DFT results

Q: What does PBEsol give for vacancy-ordered double perovskite Rb2SnBr6 [Fm-3m]?
A: The volume of the unit cell (36 atoms) is 1200 Å³.

Task: estimate the r2SCAN+U result for CaLaMnWO6 [Pc].
Answer: cell volume V (Z = 2) 254.0 Å³

Task: estimate the MACE-MPA-0 (machine-learned potential) result for Ni₅V [C2/m].
Answer: volume of the conventional unit cell (12 atoms) 133.9 Å³ and volume per atom 11.16 Å³

Q: What does r2SCAN+rVV10 give for FI₂U [R3m]?
A: The unit cell volume (hexagonal axes) is 366.6 Å³ and the number of formula units Z is 3.

Q: What does PET-OMAD-S (machine-learned potential) give for AuPb₅Sc [P4/mmm]?
A: The volume of the conventional unit cell (7 atoms) is 192.2 Å³ and the volume per atom is 27.46 Å³.

Q: What does PBEsol give for Al₃Rh [Cmcm]?
A: The unit cell volume is 237.3 Å³ and the number of atoms in the cell is 16.

Q: What does PET-OMat-S (machine-learned potential) give for IrO₅W [Pm]?
A: The unit-cell volume is 95.34 Å³, the number of formula units Z is 1 and the volume per atom is 13.62 Å³.

Task: estimate the r2SCAN+D3(BJ) result for C₆H₆O₇ [P2₁2₁2₁].
Answer: unit cell volume 697.0 Å³ and number of atoms in the cell 76

Task: estimate the PBEsol result for CaCu₂Se₄Sn [I4̄].
Answer: cell volume V (16 atoms) 406.0 Å³

Q: What does PBEsol give for In4Bi3P [I4mm]?
A: The unit cell volume (16 atoms) is 442.0 Å³ and the volume per atom is 27.62 Å³.

Q: What does r2SCAN give for ilmenite cadmium metastannate?
A: The volume of the conventional unit cell (hexagonal axes, Z = 6) is 391.9 Å³.

Task: estimate the r2SCAN result for Li2ZrN2 [P-3m1].
Answer: cell volume V 50.65 Å³ and number of atoms in the cell 5

Task: estimate the r2SCAN result for Co₃Fe₃Ni₂ [Fmmm] (remark: doubtful: it relaxed to a cell whose proportions differ from the given one's by over 8%).
Answer: unit-cell volume (32 atoms) 360.7 Å³

Q: What does SevenNet-l3i5 (machine-learned potential) give for In4SbAs3 [Cmmm]?
A: The volume of the unit cell is 401.1 Å³, the number of atoms in the cell is 16 and the volume per atom is 25.07 Å³.

Task: estimate the CHGNet 0.3.0+D3(BJ) (machine-learned potential) result for Y₂Ge₂O₇ (yttrium digermanate) [C2/m].
Answer: unit-cell volume 314.4 Å³, number of formula units Z 2 and volume per atom 14.29 Å³

Task: estimate the PBEsol+D3(BJ) result for As₂Ga₂In₂PSb [Pmm2].
Answer: unit cell volume 202.9 Å³, number of formula units Z 1 and volume per atom 25.37 Å³

Task: estimate the r2SCAN+U+rVV10 result for Cl₆Cs₂Fe₂O [P1̄].
Answer: conventional cell volume 339.0 Å³ and number of formula units Z 1

Q: What does HSE06 give for AlCuMg [Imma]?
A: The unit cell volume (Z = 4) is 191.0 Å³.

Q: What does PBE give for CN₂Nb₃ [Immm]?
A: The unit cell volume is 131.9 Å³, the number of atoms in the cell is 12 and the volume per atom is 10.99 Å³.

Q: What does CHGNet 0.3.0 (machine-learned potential) give for NiPdPt₈ [P4/m]?
A: The cell volume (10 atoms) is 152.8 Å³ and the volume per atom is 15.28 Å³.

Q: What does r2SCAN+rVV10 give for Br₄NbO₂W [Cm]?
A: The unit cell volume is 353.1 Å³ and the number of atoms in the cell is 16.

Q: What does PET-OMat-S (machine-learned potential) give for Sc₂Ta₃Zn [P4/mmm]?
A: The cell volume V is 113.9 Å³ and the number of formula units Z is 1.

Task: estimate the MACE-MPA-0 (machine-learned potential) result for Ge₄NiPt₂ [R3̄m].
Answer: cell volume (hexagonal axes) 355.8 Å³ and number of atoms in the cell 21

Q: What does HSE06 give for Cs₃Ta(O₂)₄ (cesium tetraperoxotantalate(V)) [I4̄2m]?
A: The cell volume is 471.8 Å³ and the number of formula units Z is 2.